compound & space group & system & method & result \\
\hline
LiTl2PS4 & Fddd & - & r2SCAN+rVV10 & electric field gradient (EFG) V_zz at lithium nuclei -0.011 ×10²¹ V/m²; Li-site field-gradient asymmetry parameter 0.26; magnitude of the Li quadrupole coupling constant 0.010 MHz; highest ν_NQR(Li) 0.005 MHz; electric field gradient (EFG) V_zz at thallium nuclei 13.9 ×10²¹ V/m²; Tl-site field-gradient asymmetry parameter 0.28 \\
TaW5(100) surface & C2/m & t_film = 9.5 Å & r²SCAN & electronic DOS in a window of about ±0.2 eV centered on the Fermi energy 0.743 states/eV per atom \\